Simulation summary

- TiRuRhGe [F-43m]: HSE06 volume of the conventional unit cell 221.4 Å³, number of atoms in the cell 16